Simulation summary

Q: What does HSE12s+SOC give for Pt4AgPdPb2 [I4/mmm]?
A: The average DOS within approximately ±0.2 eV of the Fermi level is 0.345 states/eV per atom.

Q: What does PBEsol give for SrMgAg2 [R-3m]?
A: The average DOS within approximately ±0.2 eV of the Fermi level is 0.470 states/eV per atom, the average vF is 7.342 10⁵ m/s, the G_Hill is 19.33 GPa, the polycrystalline Young's modulus (Hill) is 49.50 GPa, the elastic modulus C11 is 82.08 GPa and the elastic modulus C12 is 36.21 GPa.

Task: estimate the MS0 result for B1 Pt1 Rh2 Sc1 [P4/mmm, #123].
Answer: average DOS within approximately ±0.2 eV of the Fermi level 0.058 states/eV per atom

Q: What does r2SCAN give for Ca2 Co1 La4 Ni3 [Cm, #8]?
A: The average DOS within approximately ±0.2 eV of the Fermi level is 0.801 states/eV per atom.

Task: estimate the optPBE-vdW result for Ge1 Pd1 Si1 Zr1 [Pmn21, #31].
Answer: average DOS within approximately ±0.2 eV of the Fermi level 0.329 states/eV per atom

Task: estimate the r2SCAN+D3(BJ) result for Al1 C1 Nb2 [R-3m, #166].
Answer: average DOS within approximately ±0.2 eV of the Fermi level 0.555 states/eV per atom and average vF 4.254 10⁵ m/s

Task: estimate the MS-PBEl result for Ga2 Ge1 Sn1 Sr3 [Imm2, #44].
Answer: average DOS within approximately ±0.2 eV of the Fermi level 0.289 states/eV per atom

Task: estimate the PBEsol+SOC result for LaY2TiO [P4/mmm].
Answer: average DOS within approximately ±0.2 eV of the Fermi level 1.276 states/eV per atom

Task: estimate the r2SCAN result for Ni3 S1 [C2/m, #12] (at a pressure of 5 GPa).
Answer: average DOS within approximately ±0.2 eV of the Fermi level 0.892 states/eV per atom

Q: What does r2SCAN give for B4 V1 Zr1 [P6/mmm, #191]?
A: The average DOS within approximately ±0.2 eV of the Fermi level is 0.304 states/eV per atom, the isotropically averaged Drude plasma energy is 5.809 eV, the intraband plasma frequency ωp (E ∥ ab) is 6.155 eV, the intraband plasma frequency ωp (E ∥ c) is 5.045 eV, the direction-averaged ρλ is 9.262 10⁻¹⁶ Ω m² and the product of resistivity and electron mean free path in the ab plane is 8.317 10⁻¹⁶ Ω m².

Task: estimate the rev-vdW-DF2 result for Nb3 Ni2 [I4/mmm, #139].
Answer: average DOS within approximately ±0.2 eV of the Fermi level 0.973 states/eV per atom

Task: estimate the mBEEF result for Si3 Y4 Zn1 [P4/mmm, #123].
Answer: average DOS within approximately ±0.2 eV of the Fermi level 0.721 states/eV per atom